Computed values

r2SCAN run on cubic Zr₇Nb₂N₉ [Fm3̄m] finished: net spin moment = 0.00 Bohr magnetons per atom